r2SCAN predicts that InGa3Sn2 in Cmmm has a convex hull distance ΔE$_{hull}$ of 178 meV atom⁻¹, an E$_{coh}$ per atom of 2.73 eV/atom, a DOS at E$_{F}$ of 0.42 per eV per atom, a bare electronic specific heat coefficient γ of 5.94 mJ/(mol K²), a theoretical density of 6.88 g/cm³ and a formation enthalpy with spin-orbit coupling of 0.181 eV/atom.
r2SCAN predicts that double perovskite Ba$_{2}$YIrO$_{6}$ has a convex hull distance ΔE$_{hull}$ of 0.0 meV atom⁻¹, an E$_{coh}$ per atom of 5.87 eV/atom, a DOS at E$_{F}$ of 0.30 per eV per atom, a bare electronic specific heat coefficient γ of 7.1 mJ/(mol K²), a theoretical density of 7.42 g/cm³ and a formation enthalpy with spin-orbit coupling of -2.644 eV/atom.
r2SCAN gives SrAuGa intermetallic in P$\bar{6}$m2 a convex hull distance ΔE$_{hull}$ of 11 meV atom⁻¹, an E$_{coh}$ per atom of 3.40 eV/atom, a DOS at E$_{F}$ of 0.53 per eV per atom, a bare electronic specific heat coefficient γ of 3.72 mJ/(mol K²), a theoretical density of 7.82 g/cm³ and a formation enthalpy with spin-orbit coupling of -0.729 eV/atom.
r2SCAN predicts that Fe$_{2}$As$_{3}$S in Pm has a convex hull distance ΔE$_{hull}$ of 26 meV atom⁻¹, an E$_{coh}$ per atom of 3.71 eV/atom, a DOS at E$_{F}$ of 0.19 per eV per atom, a bare electronic specific heat coefficient γ of 2.64 mJ/(mol K²) and a theoretical density of 6.81 g/cm³.
r2SCAN gives Ti2RhZn in P4/mmm a convex hull distance ΔE$_{hull}$ of 76 meV atom⁻¹, an E$_{coh}$ per atom of 4.57 eV/atom, a DOS at E$_{F}$ of 0.79 per eV per atom, a bare electronic specific heat coefficient γ of 7.44 mJ/(mol K²) and a theoretical density of 7.32 g/cm³.
r2SCAN gives La$_{4}$MgNi intermetallic in F$\bar{4}$3m a convex hull distance ΔE$_{hull}$ of 2 meV atom⁻¹, an E$_{coh}$ per atom of 3.85 eV/atom, a DOS at E$_{F}$ of 0.95 per eV per atom, a bare electronic specific heat coefficient γ of 13.44 mJ/(mol K²) and a theoretical density of 5.82 g/cm³.
r2SCAN predicts that strontium magnesium gold silicide (SrMgAuSi$_{2}$) in I$\bar{4}$m2 has a convex hull distance ΔE$_{hull}$ of 47 meV atom⁻¹, an E$_{coh}$ per atom of 3.78 eV/atom, a DOS at E$_{F}$ of 0.22 per eV per atom, a bare electronic specific heat coefficient γ of 2.60 mJ/(mol K²), a theoretical density of 5.92 g/cm³ and a formation enthalpy with spin-orbit coupling of -0.535 eV/atom.
r2SCAN gives miassite (Rh$_{17}$S$_{15}$) a convex hull distance ΔE$_{hull}$ of 0.0 meV atom⁻¹, an E$_{coh}$ per atom of 4.83 eV/atom, a DOS at E$_{F}$ of 0.44 per eV per atom, a bare electronic specific heat coefficient γ of 33.6 mJ/(mol K²) and a theoretical density of 7.53 g/cm³. In experiments on it, the Sommerfeld coefficient is 110.1 mJ/(mol K²) (miassite, single crystal, heat capacity).
r2SCAN+rVV10 predicts that Y$_{3}$Zr$_{3}$RuBi$_{2}$ intermetallic in P$\bar{6}$2m has a convex hull distance ΔE$_{hull}$ of 97 meV atom⁻¹, an E$_{coh}$ per atom of 5.34 eV/atom, a DOS at E$_{F}$ of 0.80 per eV per atom, a bare electronic specific heat coefficient γ of 16.92 mJ/(mol K²), a theoretical density of 7.70 g/cm³ and a formation enthalpy with spin-orbit coupling of -0.568 eV/atom.
r2SCAN gives barium zirconium ruthenium oxide (Ba$_{2}$ZrRuO$_{6}$) in Fm$\bar{3}$m a convex hull distance ΔE$_{hull}$ of 0.0 meV atom⁻¹, an E$_{coh}$ per atom of 6.14 eV/atom, a DOS at E$_{F}$ of 0.25 per eV per atom, a bare electronic specific heat coefficient γ of 6.0 mJ/(mol K²) and a theoretical density of 6.79 g/cm³.
r2SCAN predicts that lanthanum yttrium palladium silicide (LaYPd$_{4}$Si$_{4}$) in P4/mmm has a convex hull distance ΔE$_{hull}$ of 3 meV atom⁻¹, an E$_{coh}$ per atom of 5.28 eV/atom, a DOS at E$_{F}$ of 0.46 per eV per atom, a bare electronic specific heat coefficient γ of 10.8 mJ/(mol K²) and a theoretical density of 7.21 g/cm³.
r2SCAN gives barium gold zinc germanide (BaAuZnGe$_{2}$) in I$\bar{4}$m2 a convex hull distance ΔE$_{hull}$ of 25 meV atom⁻¹, an E$_{coh}$ per atom of 3.43 eV/atom, a DOS at E$_{F}$ of 0.29 per eV per atom, a bare electronic specific heat coefficient γ of 3.45 mJ/(mol K²), a theoretical density of 8.17 g/cm³ and a formation enthalpy with spin-orbit coupling of -0.497 eV/atom.
r2SCAN predicts that lanthanum zinc silicide (La$_{12}$ZnSi$_{5}$) in Immm has a convex hull distance ΔE$_{hull}$ of 50 meV atom⁻¹, an E$_{coh}$ per atom of 4.49 eV/atom, a DOS at E$_{F}$ of 0.92 per eV per atom, a bare electronic specific heat coefficient γ of 39.1 mJ/(mol K²) and a theoretical density of 5.73 g/cm³.
r2SCAN predicts that Ba$_{2}$Sr$_{6}$PdPt intermetallic in Fm$\bar{3}$m has a convex hull distance ΔE$_{hull}$ of 31 meV atom⁻¹, an E$_{coh}$ per atom of 2.82 eV/atom, a DOS at E$_{F}$ of 0.57 per eV per atom, a bare electronic specific heat coefficient γ of 13.3 mJ/(mol K²), a theoretical density of 3.97 g/cm³ and a formation enthalpy with spin-orbit coupling of -0.340 eV/atom.
r2SCAN gives Pt2Ge5 in C2/c a convex hull distance ΔE$_{hull}$ of 113 meV atom⁻¹, an E$_{coh}$ per atom of 4.57 eV/atom, a DOS at E$_{F}$ of 0.22 per eV per atom, a bare electronic specific heat coefficient γ of 3.64 mJ/(mol K²), a theoretical density of 10.06 g/cm³ and a formation enthalpy with spin-orbit coupling of -0.170 eV/atom.
r2SCAN gives Sc$_{8}$CAs$_{3}$S$_{3}$ in R$\bar{3}$m a convex hull distance ΔE$_{hull}$ of 70 meV atom⁻¹, an E$_{coh}$ per atom of 5.40 eV/atom, a DOS at E$_{F}$ of 0.55 per eV per atom, a bare electronic specific heat coefficient γ of 19.5 mJ/(mol K²) and a theoretical density of 3.93 g/cm³.
r2SCAN predicts that sodium plutonium vanadium selenide (Na$_{3}$Pu$_{2}$VSe$_{6}$) in C2/m has a convex hull distance ΔE$_{hull}$ of 22 meV atom⁻¹, an E$_{coh}$ per atom of 4.02 eV/atom, a DOS at E$_{F}$ of 0.17 per eV per atom, a bare electronic specific heat coefficient γ of 4.9 mJ/(mol K²), a theoretical density of 6.04 g/cm³ and a formation enthalpy with spin-orbit coupling of -1.559 eV/atom.
r2SCAN gives RhAu$_{4}$ intermetallic in I4/m a convex hull distance ΔE$_{hull}$ of 95 meV atom⁻¹, an E$_{coh}$ per atom of 3.73 eV/atom, a DOS at E$_{F}$ of 0.46 per eV per atom, a bare electronic specific heat coefficient γ of 5.40 mJ/(mol K²), a theoretical density of 17.68 g/cm³ and a formation enthalpy with spin-orbit coupling of 0.079 eV/atom.
r2SCAN predicts that MnAu$_{7}$ intermetallic in Fm$\bar{3}$m has a convex hull distance ΔE$_{hull}$ of 43 meV atom⁻¹, an E$_{coh}$ per atom of 3.48 eV/atom, a DOS at E$_{F}$ of 0.36 per eV per atom, a bare electronic specific heat coefficient γ of 6.88 mJ/(mol K²), a theoretical density of 17.13 g/cm³ and a formation enthalpy with spin-orbit coupling of -0.087 eV/atom.
r2SCAN gives Y$_{4}$SiS$_{3}$ in I4/mmm a convex hull distance ΔE$_{hull}$ of 0.0 meV atom⁻¹, an E$_{coh}$ per atom of 5.75 eV/atom, a DOS at E$_{F}$ of 0.31 per eV per atom, a bare electronic specific heat coefficient γ of 5.92 mJ/(mol K²) and a theoretical density of 4.49 g/cm³.
r2SCAN gives Zr$_{7}$Rh$_{2}$Pt$_{2}$ intermetallic in Imm2 a convex hull distance ΔE$_{hull}$ of 77 meV atom⁻¹, an E$_{coh}$ per atom of 6.34 eV/atom, a DOS at E$_{F}$ of 0.89 per eV per atom, a bare electronic specific heat coefficient γ of 23.1 mJ/(mol K²), a theoretical density of 9.04 g/cm³ and a formation enthalpy with spin-orbit coupling of -0.693 eV/atom.
r2SCAN gives holmium nickel arsenide (Ho$_{2}$NiAs$_{2}$) in P6$_{3}$/mmc a convex hull distance ΔE$_{hull}$ of 27 meV atom⁻¹, a DOS at E$_{F}$ of 0.22 per eV per atom, a bare electronic specific heat coefficient γ of 2.60 mJ/(mol K²) and a theoretical density of 8.87 g/cm³.
r2SCAN gives V$_{2}$CrGa intermetallic in P4/mmm a convex hull distance ΔE$_{hull}$ of 73 meV atom⁻¹, an E$_{coh}$ per atom of 4.06 eV/atom, a DOS at E$_{F}$ of 0.68 per eV per atom, a bare electronic specific heat coefficient γ of 6.44 mJ/(mol K²) and a theoretical density of 6.82 g/cm³.
r2SCAN predicts that PrZn$_{2}$ intermetallic in Imma has a convex hull distance ΔE$_{hull}$ of 0.0 meV atom⁻¹, a DOS at E$_{F}$ of 0.82 per eV per atom, a bare electronic specific heat coefficient γ of 5.79 mJ/(mol K²) and a theoretical density of 6.99 g/cm³.